Within r2SCAN meta-GGA, B$_{2}$S$_{6}$SnSr (space group R-3, no. 148) (300 K) is found to have a lattice contribution to the thermal conductivity of 1.4 W/(m K), an isotopically pure lattice thermal conductivity of 1.4 W/(m K), a lattice thermal conductivity of a polycrystal with 100 nm grains of 1.1 W/(m K), a phonon thermal diffusivity of 0.94 mm²/s, a volumetric heat capacity at constant volume of 1.50 MJ/(m³ K) and a heat-capacity-weighted anharmonic phonon linewidth as a percentage of frequency of 3.5. Co$_{4}$GaTi (space group F-43m, no. 216) was studied in r2SCAN meta-GGA, where its unscreened Drude ħω_p equals 3.59 eV, its energy of the lowest plasmon mode equals 15.77 eV, its quasi-static Q$_{LSPR}$ (−ε$_{1}$/ε$_{2}$) at 633 nm equals 0.14, its fraction of incident sunlight absorbed by an opaque specimen equals 37 %, its fraction of daylight transmitted by a 10-nm-thick film equals 18 % and its ⟨ε$_{2}$^inter⟩ (800–2500 nm) equals 52. V$_{S}$ in wurtzite zinc sulphide was studied in r2SCAN with HSE06 band edges (remark: further charges may be stable), where its (2+/0) transition level above the valence band equals 1.57 eV, its (2+/0) transition level below the conduction band equals 1.86 eV, its (0/2−) transition level above the valence band equals 3.03 eV and its (0/2−) transition level below the conduction band equals 0.41 eV. Within r2SCAN meta-GGA, AgCdO$_{4}$V (space group Cmcm, no. 63) is found to have a calculated density of 5.89 g/cc, an energy above the convex hull of competing phases of -20 meV atom⁻¹ and a cohesion energy of 4.61 eV/atom.